1. La2S [P-3m1, No. 164]: PBE conventional cell volume (3 atoms) 97.41 Å³
2. TiNbAu [P4/nmm, No. 129]: SCAN+rVV10 conventional cell volume (6 atoms) 101.2 Å³, volume per atom 16.87 Å³